Calculated properties

[r2SCAN + SOC] Nb12WO33 (C2), holes (remark: The holes are so heavy that they may hop rather than move in bands, which the calculation assumes): Seebeck coefficient at 900 K and a carrier concentration of 1e+18 cm⁻³ = 818 μV K⁻¹, Seebeck coefficient at 900 K and a carrier concentration of 1e+19 cm⁻³ = 620 μV K⁻¹, Seebeck coefficient at 900 K and a carrier concentration of 1e+20 cm⁻³ = 422 μV K⁻¹, Seebeck coefficient at 900 K and a carrier concentration of 1e+21 cm⁻³ = 229 μV K⁻¹
[r²SCAN] Ti2NiRhSb2 (titanium nickel rhodium antimonide) (No. 160): net spin moment = 0.00 μB per atom
[r2SCAN+rVV10] Ca3Cu2Sn2P4 (calcium copper tin phosphide) (No. 164), 119Sn Mössbauer resonance: Sn Mössbauer isomer shift with respect to CaSnO3 or SnO2 = 2.94 mm/s, Sn quadrupole splitting = 0.80 mm/s, Vzz at the Sn nucleus = -9.62 ×10²¹ V/m², asymmetry parameter of the electric field gradient at Sn = 0.00
[r2SCAN+U and HSE06] ScHfWO6 (scandium hafnium tungsten oxide) (No. 102): second-order elastic constant C11 = 282 GPa, second-order elastic constant C12 = 193 GPa, second-order elastic constant C13 = 163 GPa, second-order elastic constant C33 = 405 GPa, second-order elastic constant C44 = 103 GPa, second-order elastic constant C66 = 203 GPa
[DD-RSH-CAM] ClGaTe (No. 58), vacancy on the Cl sublattice (V_{Cl}): trap level Et − Ev (+/0) = 1.94 eV, donor ionization energy (+/0) = 1.66 eV, acceptor ionization energy (0/−) = 2.09 eV, trap depth Ec − Et (0/−) = 1.51 eV
[r2SCAN+U] Ce2ILaO4 (No. 123): E above hull = 27 meV per atom, density = 6.11 g/cm^3
[HSE] Nb3NiO24P6 (No. 1): maximum absolute site-projected moment within Ni spheres = 0.97 μB
[r2SCAN + SOC] IrS4Sb (No. 12), conduction electrons (remark: The undoped crystal's own electrons and holes change the coefficient by 10 μV/K or more up to 10¹⁸ per cm³ at 900 K, and the second set's often at heavier doping and lower temperature too. Those values hang on the gap, and on giving electrons and holes the same relaxation time. r2SCAN usually makes a gap too narrow. HSE06 gives these bands a gap of 1.78 eV): Seebeck coefficient at 300 K and a carrier concentration of 1e+18 cm⁻³ = -496 μV K⁻¹, Seebeck coefficient at 300 K and a carrier concentration of 1e+19 cm⁻³ = -311 μV K⁻¹, Seebeck coefficient at 300 K and a carrier concentration of 1e+20 cm⁻³ = -176 μV K⁻¹, Seebeck coefficient at 300 K and a carrier concentration of 1e+21 cm⁻³ = -83 μV K⁻¹
[r²SCAN] VCoGe (vanadium cobalt germanide) (No. 62), (001)-oriented surface, top layer Co, then Co and, on the other side, top layer Ge, then V: mean surface excess energy per unit area = 2.26 J/m^2, azimuthally averaged mean surface stress (tensile > 0) = 1.3 N/m
[r²SCAN] TiIr3Al2 (P4/mmm): ε′(633 nm) = 6.1, ε2 at 633 nm = 16
[HSE06 + SOC] Si0.25Ge0.75/Si0.90625Ge0.09375 interface, coherently strained to (001)-oriented Si0.5Ge0.5: conduction band step from Si0.25Ge0.75 to Si0.90625Ge0.09375 = -0.512 eV, valence band step from Si0.90625Ge0.09375 to Si0.25Ge0.75 = 0.483 eV, calculated band gap Eg of Si0.25Ge0.75 = 0.848 eV, calculated band gap Eg of Si0.90625Ge0.09375 = 0.819 eV
[r²SCAN] AgBi2S3Cl (P21/m): ratio of bulk to shear moduli (K/G) = 2.80, longitudinal sound velocity = 3.39 km/s, transverse speed of sound = 1.67 km/s, Debye-averaged speed of sound = 1.87 km/s, ΘD = 194 K, minimum lattice thermal conductivity = 0.45 W/(m·K)